Computed values

Task: estimate the r2SCAN result for Sm2Tl [Pmmn].
Answer: bulk resistivity times mean free path along the axis where the product is largest 46.8 ×10⁻¹⁶ Ω m² and degree of transport spin polarisation 26 %

Task: estimate the r2SCAN result for Mg3AgAu [C2/m].
Answer: bulk resistivity times mean free path along the axis where the product is largest 12.3 ×10⁻¹⁶ Ω m²

Q: What does r2SCAN give for V2Pd2C [R-3m]?
A: The bulk resistivity times mean free path along the axis where the product is largest is 17.4 ×10⁻¹⁶ Ω m² and the degree of transport spin polarisation is 2 %.

Q: What does r2SCAN give for Hf3RuAl3Ge2 [P-62m]?
A: The bulk resistivity times mean free path along the axis where the product is largest is 24.5 ×10⁻¹⁶ Ω m² and the degree of transport spin polarisation is -5 %.

Task: estimate the r2SCAN result for PdAgZn4 [C2/m].
Answer: bulk resistivity times mean free path along the axis where the product is largest 12.1 ×10⁻¹⁶ Ω m²

Task: estimate the r2SCAN result for Sr2AgSi [P21/m].
Answer: bulk resistivity times mean free path along the axis where the product is largest 62.6 ×10⁻¹⁶ Ω m²

Task: estimate the r2SCAN result for Ba2Ir3Sn5 [Ibam].
Answer: bulk resistivity times mean free path along the axis where the product is largest 37.7 ×10⁻¹⁶ Ω m²

Q: What does r2SCAN give for Hf6NbBi2 [P-62m]?
A: The bulk resistivity times mean free path along the axis where the product is largest is 30.1 ×10⁻¹⁶ Ω m².

Q: What does r2SCAN give for BaMg2Zn4Al [R-3m]?
A: The bulk resistivity times mean free path along the axis where the product is largest is 48.3 ×10⁻¹⁶ Ω m².

Q: What does r2SCAN give for La2PdGa8 [P4/mmm]?
A: The bulk resistivity times mean free path along the axis where the product is largest is 31.5 ×10⁻¹⁶ Ω m².

Q: What does r2SCAN give for IrCuZn [P3m1]?
A: The bulk resistivity times mean free path along the axis where the product is largest is 12.0 ×10⁻¹⁶ Ω m².

Task: estimate the r2SCAN result for Mg14BiSb [P-6m2].
Answer: bulk resistivity times mean free path along the axis where the product is largest 21.0 ×10⁻¹⁶ Ω m²